- aluminum phosphate-34 (space group R-3, No. 148): r2SCAN+rVV10 magnetization M 0.0 μ_B/atom